Calculated properties

Y4Rh7P6 (space group Im-3m)
functional: r2SCAN meta-GGA
states at the Fermi level: 0.40 per eV per atom

monoclinic YMoN3 (space group P21/m), (110) surface, 11.9 Å thick film
functional: vdW-DF-cx
remark: doubtful: it includes the strain energy of another functional's geometry
surface energy: 1.07 J/m²